First-principles data

Q: What does r2SCAN+rVV10 give for Na2LiCuS2 (P-42m)?
A: The unit cell volume is 216.4 Å³, the number of formula units Z is 2 and the volume per atom is 18.03 Å³.

Task: estimate the DFT (PBEsol) result for Zn2SnGeN4 (Pmn21).
Answer: unit cell volume 196.8 Å³ and number of atoms in the cell 16